Computed values

orthorhombic Y4Bi3As in Cmmm, no. 65 / r2SCAN+rVV10 / L* (CIELAB colour): 68 / a* value: 3 / CIE 1976 b* coordinate: -1 / C* (CIELAB color): 3
Ta3Rh4In in Pmma / r2SCAN meta-GGA / ΔHf: -0.47 eV/atom
monoclinic Ca3Tl3Se2SCl3 in Cm, no. 8 / DFT-LDA / cell volume per atom: 27.1 Å3/atom
Rb2ReF6 in P-3m1 / r2SCAN meta-GGA / conduction-band effective mass: 31.00 m_e
orthorhombic SrCaSn in Pnma, no. 62, T/K = 300 / r2SCAN meta-GGA / cubic force at classical thermal amplitudes (% of harmonic): 18 / percentage share of four-phonon interactions in the scattering of heat-conducting phonons: 12 / percentage contribution of tunneling to thermal conductivity: 5
YScFe4B4 in P4/mmm / r2SCAN meta-GGA / Y-4d N(EF) per eV per Y atom: 0.32 / Sc-3d N(EF) per eV per Sc atom: 0.43 / Fe-3d N(EF) per eV per Fe atom: 0.43 / B-2p N(EF) per eV per B atom: 0.18
C10H16N2O4 in P21 / r2SCAN+rVV10 shifted to the HSE06 gap / b-axis refractive index at 589 nm: 1.62 / n(589 nm) at 18° from c: 1.67 / index of refraction at 589 nm along a principal axis tilted 24° from a: 1.73
triclinic Ce2Te4O11Cl2 in P-1, no. 2 / r2SCAN meta-GGA / distance to the convex hull: 0.0 meV/atom / atomisation energy per atom: 4.56 eV/atom / density: 4.76 g/cm^3 / formation energy E_f calculated with spin–orbit coupling (SOC): -1.871 eV/atom
orthorhombic Sr2Fe3O3S2 in Pbam, no. 55 / HSE06 hybrid DFT / computed smallest valence-to-conduction band separation at the same k-point: 3.12 eV
monoclinic NbCoB in P21/m, no. 11 / r2SCAN meta-GGA / ΔHf: -0.54 eV/atom
CoIr5Al6 in Cmmm / r2SCAN meta-GGA / magnitude of the Co spin magnetic moment with spin-orbit coupling: 1.14 Bohr magnetons / total ms (with SOC): 0.79 μB per formula unit
Ag4Al3 in Immm, +2% biaxial strain in the (001) plane, other dimensions held / r2SCAN meta-GGA / mean NN distance: 2.759 Å / shortest Ag–X distance (X in the first shell): 2.725 Å / largest Ag–ligand distance in the first coordination shell: 3.035 Å
hexagonal Ta6NiAl2 in P-62m, no. 189 / r2SCAN meta-GGA / electronic DOS at the Fermi energy: 0.54 per eV per atom
terbium gallium garnet (Tb3Ga5O12) / HSE06 hybrid DFT (remark: 4f levels left out) / computed band gap Eg: 5.25 eV
cubic YCo4Ga in F-43m, no. 216, -1% uniaxial strain parallel to [001] / r2SCAN meta-GGA / wavenumber of the lowest-lying optical phonon at the Brillouin zone centre (negative if imaginary): 103.0 cm⁻¹
monoclinic SmEr3S6 in P21/m, no. 11 / HSE06 hybrid DFT / high-frequency relative permittivity: 6.06 / refractive index (RI): 2.46 / Δn: 0.040 / normal-incidence reflectance below the band gap: 0.178 / optical polarizability: 34.3 Å³ per formula unit